Crystal & Symmetry & Case & Functional & Remark & Result \\
\hline
delafossite ScCuO2 & R-3m & conduction electrons & PBEsol on HSE06 bands & The mobility isn't shown to be converged with the carriers' mesh of wavevectors; The power factor isn't converged with the carriers' mesh of wavevectors & carrier drift mobility (300 K) 79 cm²/Vs; weighted carrier mobility at room temperature 190 cm²/Vs; diffusion constant at room temperature 2.0 cm²/s; momentum relaxation time at room temperature 32 fs; conductivity effective mass m*c at room temperature 0.71 m_e; multivalley density of states effective mass (300 K) 1.8 m_e \\
CdSiP2 & I-42d & electrons & PBEsol on HSE06 bands with spin–orbit coupling & - & 300 K charge-carrier drift mobility parallel to the a-axis 600 cm²/Vs; μ_drift (∥ c, 300 K) 360 cm²/Vs \\
rock salt SrO & Fm-3m & conduction electrons & PBEsol on HSE06 bands & - & carrier drift mobility (300 K) 61 cm²/Vs; weighted carrier mobility at room temperature 78 cm²/Vs; diffusion constant at room temperature 1.6 cm²/s; momentum relaxation time at room temperature 18 fs; acoustic-mode share of the electrical resistance to the nearest 5 per cent 5; conductivity effective mass m*c at room temperature 0.52 m_e \\